First-principles data

Ir2P(111) on top of LaSb(100); r2SCAN+rVV10; work of separation 2.24 J m⁻²; shortest nearest-neighbour distance across the interface 2.73 angstrom; CPD 1.08 eV
Ba2NF(10-14) on top of SrTiO3(100); r2SCAN+rVV10; work of separation 3.00 J m⁻²; shortest nearest-neighbour distance across the interface 1.84 angstrom; interface dipole Δ -2.67 eV
WC(11-20) on top of Ni3B(010); r2SCAN+rVV10; work of separation 4.87 J m⁻²; shortest nearest-neighbour distance across the interface 1.93 angstrom; CPD 0.409 eV
Ca3GeO(121) on top of trigonal Si3N4(10-10); r2SCAN+rVV10; work of separation 2.33 J m⁻²; shortest nearest-neighbour distance across the interface 2.29 angstrom; interface dipole Δ -1.98 eV
Al(111) on top of hexagonal C(0001); r2SCAN+rVV10; work of separation 0.363 J m⁻²; shortest nearest-neighbour distance across the interface 3.69 angstrom; CPD -0.170 eV
orthorhombic perovskite BaTiO3(100) on top of Mg3P2(100); r2SCAN+rVV10; work of separation 0.91 J m⁻²; shortest nearest-neighbour distance across the interface 2.02 angstrom; interface dipole Δ 0.34 eV
Ta2GaC(0001) on top of RbNdS2(0001); r2SCAN+rVV10 (remark: this method failed a lab check: work of separation); work of separation 0.46 J m⁻²
Mg(0001) on top of TiSi2(001) [Fddd]; r2SCAN+rVV10; work of separation 1.63 J m⁻²; shortest nearest-neighbour distance across the interface 2.60 angstrom; CPD 0.141 eV
P21/c MoO2(100) on P42/mnm TaO2(101), fit 2; r2SCAN+rVV10; work of separation 3.60 J m⁻²; shortest nearest-neighbour distance across the interface 1.91 angstrom; CPD 0.956 eV
Mg3NF3(100) on top of InAs(110); r2SCAN+rVV10; work of separation 0.529 J m⁻²; shortest nearest-neighbour distance across the interface 2.42 angstrom; interface dipole Δ -1.44 eV
YAg(111) on top of TaGe2(0001); r2SCAN+rVV10; work of separation 2.57 J m⁻²; shortest nearest-neighbour distance across the interface 2.64 angstrom; CPD -0.97 eV
Na3PaF8(110) on top of Cu2SiS3(010); r2SCAN+rVV10; work of separation 0.823 J m⁻²; shortest nearest-neighbour distance across the interface 1.62 angstrom; interface dipole Δ 0.237 eV
LaCu2(10-11) on top of MgO(100), fit 2; r2SCAN+rVV10 (remark: this method failed a lab check: work of separation); work of separation 0.679 J m⁻²
P6/mmm ThNi2(10-10) on Pbcn FeAl3Si2(110); r2SCAN+rVV10; work of separation 4.39 J m⁻²; shortest nearest-neighbour distance across the interface 2.15 angstrom; CPD 0.07 eV
TiO2(101) [I41/amd] on top of Sr3P2O8(01-12); r2SCAN+rVV10; work of separation 1.27 J m⁻²; shortest nearest-neighbour distance across the interface 2.07 angstrom; interface dipole Δ 1.24 eV
TaC(001) (rock salt type)–CuZn(110) interface; r2SCAN+rVV10; work of separation 1.94 J m⁻²; work of adhesion W_ad (at most 2γ_metal) 1.94 J m⁻²; θ_c 78.3 °; interfacial distance 2.30 angstrom